Calculations on C16H48Si8 (P-1, No. 2) with r2SCAN+rVV10 yield a silicon 3p occupation number per atom of 2.4, a carbon 2p occupation number per atom of 3.6, a mean energy of the filled carbon 2p states measured from the valence band edge of -4.39 eV, a hydrogen 1s occupation number per atom of 0.6 and a mean energy of the filled hydrogen 1s states measured from the valence band edge of -4.80 eV.
With r2SCAN+U, we obtain for MnWO3F2 (Cmcm, No. 63) a manganese 3d occupation number per atom of 5.1, a mean energy of the filled manganese 3d states measured from the valence band edge of -2.06 eV, a tungsten 5d occupation number per atom of 3.0, a mean energy of the filled tungsten 5d states measured from the valence band edge of -5.24 eV, an oxygen 2p occupation number per atom of 4.8 and a mean energy of the filled oxygen 2p states measured from the valence band edge of -3.58 eV.